Simulation summary

Sn4S2SeTe (P4mm, #99) by r²SCAN -> volume of the unit cell 223.3 Å³, number of atoms in the cell 8, volume per atom 27.91 Å³